[PBEsol+DMFT] TiNb₂Mn₃ (space group P4/mmm), uniaxial strain ε = +1% along [100]: Sommerfeld parameter γ = 20.688 mJ/(mol K²)